With DFT (PBE), we obtain for IrNi2Si6 (P-3m1) a unit-cell volume (9 atoms) of 128.1 Å³.
With DFT (PBE), we obtain for defect chalcopyrite Hg2SnSe4 (I-4) a unit-cell volume (Z = 2) of 420.8 Å³.
With CHGNet 0.3.0 (machine-learned potential), we obtain for hexagonal close-packed iridium a unit-cell volume of 29.14 Å³ and a number of atoms in the cell of 2.
Calculations on C8H6ClN (P-1) with rVV10 yield a unit-cell volume (32 atoms) of 350.7 Å³ and a volume per atom of 10.96 Å³.
Calculations on lanthanum monochloride (LaCl) (R-3m) with DFT (r2SCAN) yield a unit-cell volume (hexagonal axes) of 413.8 Å³ and a number of formula units Z of 6.
With DFT (r2SCAN), we obtain for Ni2RhPt8 (C2/m) a unit-cell volume of 318.6 Å³, a number of formula units Z of 2 and a volume per atom of 14.48 Å³.
With Stillinger-Weber (force field), we obtain for CdS (P42/mnm) a unit-cell volume (Z = 4) of 218.5 Å³.
With DFT (r2SCAN), we obtain for Ge7C (P3m1) a unit-cell volume of 160.9 Å³, a number of formula units Z of 1 and a volume per atom of 20.11 Å³.
With DFT (r2SCAN), we obtain for Au2P3 (C2/m) a unit-cell volume of 383.1 Å³, a number of atoms in the cell of 20 and a volume per atom of 19.16 Å³.
With DFT (PBE), we obtain for Ga3AlP4 (P-4m2) a unit-cell volume of 166.8 Å³ and a number of formula units Z of 1.
Calculations on SrLa2Sn (P4/mmm) with DFT (r2SCAN) yield a unit-cell volume (4 atoms) of 136.3 Å³ and a volume per atom of 34.07 Å³.
With DFT (PBEsol), we obtain for TiVSi2 (Cmmm) a unit-cell volume (Z = 2) of 107.0 Å³.